DFT results

At the DFT (r2SCAN) level, the (100) surface of LaMgZn2 in Fm-3m (ending in half a plane of Zn over LaMg) shows a change in distance of the outermost Zn atoms from the slab midplane on relaxation of 0.02 Å.